Within PET-OMat-S (machine-learned potential), CaSr3S4 (P4/mmm) is found to have a volume of 26.8 Å³/atom.
Phosphorus-site carbon (C_P) in Ga5P3Se3 (Pmm2) (Wyck. 1c, x/a = 0.5, y/b = 0, z/c = 0.75) was studied in r²SCAN with HSE06 band edges, where its transition level above valence band (0/-1) equals 0.08 eV and its transition level below conduction band (0/-1) equals 1.51 eV.